Simulation summary

According to r2SCAN shifted to the HSE06 gap, the lead zirconium titanium oxide Pb5Zr2Ti3O15 (space group Pmm2) has a lowest photon energy with direct absorption coefficient α_dir ≥ 1 μm⁻¹ of 4.01 eV, a calculated E_onset − Eg of 0.65 eV, a lowest photon energy with direct absorption coefficient α_dir ≥ 10 μm⁻¹ of 4.51 eV, a 589 nm absorption coefficient due to k-conserving transitions of 0.00 per μm and an ideal PCE at 0.5 μm absorber thickness (direct transitions only) of 0.0 %.
At the r2SCAN meta-GGA level, a dilute La solute in α-MoSi2 (space group I4/mmm) (remark: it replaces Si) shows an E_sol at the solubility limit of 5.44 eV and a volume change of the host lattice of 18.7 Å³ per solute atom.
At the r2SCAN meta-GGA level, intermetallic Ba8Ca2Mg (space group C2/m) shows a 46 component of the elastic stiffness tensor in Voigt notation of -2.1 GPa.
At the r2SCAN+rVV10 level, a film of AlInN2(100) [Pmc21] [wurtzite (11-20)] on LiF(100) [Fm-3m] shows an ideal work of separation of 0.755 J/m^2, a minimum distance across the interface d_min of 1.96 angstrom and an interfacial dipole shift of 2.54 eV.
According to r2SCAN meta-GGA, the copper aluminum selenide CuAl5Se8 (space group P-42m) (calculated at 300 K) has a cutoff frequency for 50% of the phonon heat transport of 36 cm-1 and a cutoff frequency for 90% of the phonon heat transport of 99 cm-1.
According to r2SCAN+rVV10, the rubidium thallium indium chloride RbTl2In3Cl6 (space group C2/m) has an energy above the hull (EAH) of 94 meV atom⁻¹, an atomization energy per atom of 3.01 eV/atom, a crystal density of 4.49 g/cc and a spin-orbit-corrected formation energy per atom of -1.193 eV/atom.
According to GGA-PBEsol, MgZn4Se3Te2 (space group R3m) (+1% biaxial strain in the (0001) plane) has a lowest zone-center optical phonon frequency (negative if imaginary) of 26.32 cm-1.
According to HSE06 hybrid DFT, the strontium calcium lead chloride SrCaPbCl6 (space group P42nm) has a calculated energy gap of 5.56 eV.
At the N12 level, TiCr2MnO8 (space group Cm) shows a calculated energy gap of 0.00 eV.
At the r2SCAN with HSE06 band edges level, a substitutional Li impurity at the Cd site (Li_Cd) in AgCuCdSiS4 (space group I-4) shows an acceptor level (0/1−) above Ev of 0.15 eV and an acceptor level (0/1−) below Ec of 1.97 eV.
According to r2SCAN meta-GGA, Fe2Pd4SeS3 (space group Cm) (spin polarization neglected) has a crystal density of 8.06 g/cc, an atomization energy per atom of 3.96 eV/atom and a DOS at the Fermi level of 0.467 per eV per atom.
According to r2SCAN meta-GGA, intermetallic Mn2CuAl3 (space group Cmmm) has an average Mn Bader charge of -0.52 e, an average Cu Bader charge of -1.14 e and an average Al Bader charge of 0.73 e.
According to r2SCAN meta-GGA, HgHF3 (space group P21/c) has a main component Vzz of the EFG tensor at H of 1.19 ×10²¹ V/m², an EFG asymmetry parameter η at the H site of 0.08, a magnitude of the H quadrupole coupling constant of 0.082 MHz and a highest zero-field quadrupole resonance frequency of the H nuclei of 0.063 MHz.
According to r2SCAN+rVV10, the rubidium calcium arsenide RbCaAs (space group P4/nmm) has a crystal density of 3.23 g/cc, a formation energy with respect to competing phases of -90 meV atom⁻¹ and an atomization energy per atom of 3.08 eV/atom.
According to r2SCAN meta-GGA, the scandium tungsten silicide Sc2WSi2 (space group P4/mbm) has an unscreened intraband plasma energy of 3.08 eV, a minimum unscreened ħω_p over polarizations of 3.03 eV, an energy of the lowest plasmon mode of 18.05 eV, a solar absorptivity of the opaque material of 49 %, a luminous transmittance of a 10 nm thick film of 25 % and a hyperbolic bandwidth of 0.00 eV.
According to r2SCAN meta-GGA, intermetallic Ag6Ga5 (space group C2/m) has a hyperbolic bandwidth of 0.00 eV and an average interband contribution to Im(ε) in the 800–2500 nm range of 70.